We ran r2SCAN+rVV10, from the optical spectrum on BiFeO (No. 13) and found that its plasma frequency ωp of the free electrons is 3.57 eV.
When La5GaTe4 (No. 87) (wavelength: 633, thickness: 10) is calculated with PBEsol, from the optical spectrum, the plasma frequency ωp of the free electrons is 2.78 eV.